| Compound | Space group | Functional | Remark | Result |
|---|---|---|---|---|
| YMn2P2 | I4/mmm | r²SCAN | doubtful: it relaxed to a cell whose proportions differ from the given one's by over 8% | cell volume (Z = 2) 148.4 Å³; volume per atom 14.84 Å³ |
| YbPd2Pt | P4/mmm | HSE | - | cell volume 69.15 Å³; number of atoms in the cell 4 |